Calculated properties

Crystal; Symmetry; Functional; Result
ZnLa2N2; I4/mmm; PBEsol; "unit cell volume 175.1 Å³; number of formula units Z 2"
PtAl2Br8; C2/m; r²SCAN+rVV10; "cell volume 688.6 Å³; number of atoms in the cell 22; volume per atom 31.30 Å³"
Cs2S2O6; P6_3mc; r²SCAN+rVV10; unit cell volume (Z = 2) 384.6 Å³
VNiSi; F-43m; PBE; "unit cell volume 165.4 Å³; number of formula units Z 4; volume per atom 13.79 Å³"